- PtSe [Fm-3m]: BEEF-vdW calculated band-gap energy 0.0 eV